Computed values

EuMoO4Cl in P-1, #2 was studied in r2SCAN, where its energy above the ground-state hull equals 0.0 meV atom⁻¹, its cohesion energy equals 5.42 eV per atom and its crystal density equals 4.52 g cm⁻³.
Within r²SCAN+rVV10, C18H14Cl2OTi in P-1 is found to have an energy above the ground-state hull of 168 meV atom⁻¹, a cohesion energy of 5.28 eV per atom and a crystal density of 1.57 g cm⁻³.
Within r²SCAN+U, BaNi(PO4)2 in C2/m, #12 is found to have an energy above the ground-state hull of 127 meV atom⁻¹ and a crystal density of 4.22 g cm⁻³.
Within r²SCAN+rVV10, Rb8O3Br2 in P63mc, #186 is found to have an energy above the ground-state hull of 86 meV atom⁻¹, a cohesion energy of 2.71 eV per atom and a crystal density of 3.03 g cm⁻³.
potassium fluoroberyllate in Pnma, #62 was studied in r2SCAN, where its energy above the ground-state hull equals 0.0 meV atom⁻¹, its cohesion energy equals 4.61 eV per atom and its crystal density equals 2.70 g cm⁻³.
Within r2SCAN, CuOsF7 in Imma, #74 is found to have an energy above the ground-state hull of 6 meV atom⁻¹, a cohesion energy of 3.95 eV per atom, a crystal density of 4.73 g cm⁻³ and a ΔEf with SOC of -1.934 eV per atom.
Within r²SCAN+rVV10, Sr2AuPaS5 in Cmc21, #36 is found to have an energy above the ground-state hull of 25 meV atom⁻¹, a cohesion energy of 5.11 eV per atom, a crystal density of 5.87 g cm⁻³ and a ΔEf with SOC of -1.787 eV per atom.
SrCu2CdF8 in I-4, #82 was studied in r2SCAN, where its energy above the ground-state hull equals 82 meV atom⁻¹, its cohesion energy equals 4.01 eV per atom and its crystal density equals 4.97 g cm⁻³.
FrGdCdSe3 in Cmcm, #63 was studied in r²SCAN+rVV10, where its energy above the ground-state hull equals 0.0 meV atom⁻¹, its crystal density equals 6.28 g cm⁻³ and its ΔEf with SOC equals -1.575 eV per atom.
Within r²SCAN+rVV10, Pb3In2Cl8 in C2/m is found to have an energy above the ground-state hull of 100 meV atom⁻¹, a cohesion energy of 3.15 eV per atom, a crystal density of 4.25 g cm⁻³ and a ΔEf with SOC of -1.150 eV per atom.
Within r2SCAN, Na4WO5 in P-1 is found to have an energy above the ground-state hull of 0.0 meV atom⁻¹, a cohesion energy of 4.82 eV per atom, a crystal density of 4.98 g cm⁻³ and a ΔEf with SOC of -2.170 eV per atom.
Within r²SCAN+rVV10, BaAgRhCl6 in P312, #149 is found to have an energy above the ground-state hull of 92 meV atom⁻¹, a cohesion energy of 3.61 eV per atom and a crystal density of 3.80 g cm⁻³.